Calculated properties

Within r2SCAN meta-GGA, the calcium scandium selenide CaSc₃Se₄ (#65) is found to have a 44 component of the elastic stiffness tensor in Voigt notation of 30.9 GPa, a 55 component of the elastic stiffness tensor in Voigt notation of 79.2 GPa and a 66 component of the elastic stiffness tensor in Voigt notation of 31.3 GPa.
The (110) surface of Fe-Co-Pt compound Fe₆CoPt₂ (#139) was studied in r2SCAN meta-GGA, where its vacuum work function equals 4.8 eV.
a film of cubic lanthanum monosulfide (100) on hexagonal cadmium selenide (10-10) was studied in r²SCAN+rVV10 (remark: this method failed a lab check: work of separation), where its interface separation energy equals 0.86 J m-2.
P212121 BaSiO3(001) on Pnnm RuAs2(001), fit 2 was studied in r²SCAN+rVV10, where its interface separation energy equals 0.825 J m-2, its shortest distance across the interface equals 2.03 angstrom and its interfacial dipole shift equals -1.93 eV.